Simulation summary

BaIrAlO6(11-20) surface in P312, No. 149, 10.1 Å slab / vdW-DF-cx / surface electron affinity 5.62 eV
MgRu4Sn3 in I4/mmm, No. 139 / r²SCAN / colour CIELAB (L*) 75 / colour CIELAB (a*) -6 / colour CIELAB (b*) 6 / colour CIELAB (C*) 8
Ti5Si2Sb2 in Cmce, No. 64 / r²SCAN / mean interband ε2 from 800 to 2500 nm 39
amorphous Si55Ca27Zr18 oxide / r2SCAN with HSE06's shift (remark: a learned potential made the glass) / calculated Tauc gap 5.740 eV / refractive index at 633 nm 1.688
AgCd2InS4 in I-42m, No. 121 / r²SCAN / calculated band gap 1.11 eV
PtAg3, (010) slab, roughly 8 Å in thickness, a {110} face of the cubic parent, outermost silver substituted with copper / LDA / work function 4.96 eV
Ta5GaB2 in I4/mcm, No. 140 / r²SCAN / states at the Fermi level per eV per atom of its element (Ta 5d) 0.55 / states at the Fermi level per eV per atom of its element (Ga 4s) 0.011 / states at the Fermi level per eV per atom of its element (Ga 4p) 0.088 / states at the Fermi level per eV per atom of its element (B 2p) 0.094
Ag3NbSe2S2 in Cmm2, No. 35, Nb on the Ag site, on the 2a site, fractional coordinates 0, 0, 0 / r2SCAN+rVV10 with HSE06 band edges (remark: further charges may be stable) / zero phonon line (electron capture at charge +1) 1.50 eV / relaxation energy (electron capture at charge +1) 0.04 eV / emission peak if radiative (electron capture at charge +1) 1.46 eV / emission width at 300 K (electron capture at charge +1) 0.11 eV
MnFe2Ir in I4/mmm / r2SCAN + spin-orbit coupling / magnetic anisotropy constant 14.1 MJ/m³ / magnetic anisotropy energy 1.5 meV per magnetic atom / magnetic anisotropy field 65 T / magnetic hardness parameter 7.74 / bound on the energy product 59 kJ/m³ / spin magnetisation 0.54 T
MoCr2C in Cmcm, No. 63 / r²SCAN / interband ε2 (0.5 eV) 115 / interband ε2 (0.75 eV) 86 / interband ε2 (1 eV) 66 / interband ε2 (1.25 eV) 44 / interband ε2 (1.5 eV) 37 / interband ε2 (2 eV) 34
Ag2PS5 in Cm, No. 8 / r2SCAN+rVV10 / colour CIELAB (L*) 52 / colour CIELAB (a*) -2 / colour CIELAB (b*) 3 / colour CIELAB (C*) 3
Yb2Te4O11 in C2/c, No. 15 / HSE / calculated least direct gap 3.89 eV